Experiment gives unstrained SrCuO2 (phase not stated) an optical gap of 1.8 eV. infinite-layer SrCuO<sub>2</sub> (+1.6% biaxial strain in the (001) plane, other dimensions held) was studied in PBEsol+DMFT, where its calculated band gap equals 0.00 eV.